ZrTa2Ga4 in #139 by r²SCAN -> plasma frequency ωp 2.53 eV, √⟨v_F²⟩ 4.55 ×10⁵ m/s, interconnect figure of merit ρλ 37.4 ×10⁻¹⁶ Ω m², lowest Drude plasma frequency 2.40 eV, maximum plasma energy ħω_p 2.59 eV, electrical resistivity times electron mean free path (ρ·λ) for transport along the best axis 34.8 ×10⁻¹⁶ Ω m²
NaCuPtO4 in #12 by r²SCAN+U -> plasma frequency ωp 1.40 eV, √⟨v_F²⟩ 1.90 ×10⁵ m/s, interconnect figure of merit ρλ 54.2 ×10⁻¹⁶ Ω m², lowest Drude plasma frequency 0.04 eV, maximum plasma energy ħω_p 2.38 eV, electrical resistivity times electron mean free path (ρ·λ) for transport along the best axis 19.6 ×10⁻¹⁶ Ω m²